When SrLa3Pt8 [R3m, rhombohedral] is calculated with r2SCAN, the volume of the unit cell (hexagonal axes, Z = 3) is 717.5 Å³.

When Ta8SnBi [P4mm] is calculated with r²SCAN+rVV10, the volume of the unit cell is 200.4 Å³ and the number of formula units Z is 1.

We ran r2SCAN on cubic ZrN and found that its volume of the unit cell (Z = 4) is 96.56 Å³ and its volume per atom is 12.07 Å³.

We ran Stillinger-Weber (force field) on CdTe [Pbca, orthorhombic] and found that its volume of the unit cell (16 atoms) is 598.1 Å³ and its volume per atom is 37.38 Å³.

We ran PBE on TaW [Cmmm, orthorhombic] and found that its volume of the unit cell is 68.17 Å³ and its number of formula units Z is 2.

We ran r²SCAN+rVV10 on Rb4MgO3 [P-1, triclinic] and found that its volume of the unit cell is 352.3 Å³, its number of atoms in the cell is 16 and its volume per atom is 22.02 Å³.

We ran r2SCAN on Sr2AgAu2 [Immm] and found that its volume of the unit cell is 265.9 Å³, its number of formula units Z is 2 and its volume per atom is 26.59 Å³.

When InAg2Sb [P4/mmm] is calculated with PBEsol, the volume of the unit cell (Z = 1) is 91.50 Å³.

When B2AsN [P-4m2, tetragonal] is calculated with PBEsol, the volume of the unit cell (Z = 1) is 37.75 Å³.

We ran r²SCAN+rVV10 on Rb4Pu3ZrS8 [R-3m, rhombohedral] and found that its volume of the unit cell (hexagonal axes, Z = 3) is 1308 Å³ and its volume per atom is 27.24 Å³.

When NdMnGeH [P4/nmm, tetragonal] is calculated with r2SCAN, the volume of the unit cell is 133.6 Å³ and the number of formula units Z is 2.

We ran revPBE on KY(TeO3)2 [Pnma, orthorhombic] and found that its volume of the unit cell (40 atoms) is 801.2 Å³.

When YMnC2 [Cmcm] is calculated with r2SCAN, the volume of the unit cell (16 atoms) is 194.1 Å³ and the volume per atom is 12.13 Å³.

When Ti4TaCrGe4 [P3m1, trigonal] is calculated with r2SCAN, the volume of the unit cell is 187.0 Å³ and the number of atoms in the cell is 10.

We ran PBEsol on Au4Zn2Al [I4/mmm, tetragonal] and found that its volume of the unit cell (14 atoms) is 234.4 Å³.

We ran r2SCAN on Sr3ZrSn2O9 [P-3m1, trigonal] and found that its volume of the unit cell (15 atoms) is 205.0 Å³.

When Mn3ZrS5 [Cmcm, orthorhombic] is calculated with r²SCAN+rVV10, the volume of the unit cell is 650.2 Å³ and the number of atoms in the cell is 36.

We ran r2SCAN on Zr6InSb [Pm-3, cubic] and found that its volume of the unit cell (8 atoms) is 179.0 Å³.

We ran PBE+U on GeCrO3 [P-1, triclinic] and found that its volume of the unit cell (10 atoms) is 109.4 Å³.

When CuBe4O4F [P-3m1, trigonal] is calculated with r²SCAN+U, the volume of the unit cell (Z = 1) is 77.80 Å³.

When SnGe2 [Pnnm] is calculated with HSE12s, the volume of the unit cell is 139.7 Å³ and the number of atoms in the cell is 6.

When CaAg6Sn2 [P4/mmm, tetragonal] is calculated with r²SCAN+SOC, the volume of the unit cell is 192.6 Å³, the number of formula units Z is 1 and the volume per atom is 21.40 Å³.

We ran r2SCAN on Ga2Ti2O7 [P-1] and found that its volume of the unit cell (22 atoms) is 223.5 Å³.

When YScSb2 [P4/mmm, tetragonal] is calculated with r2SCAN, the volume of the unit cell is 111.4 Å³, the number of formula units Z is 1 and the volume per atom is 27.84 Å³.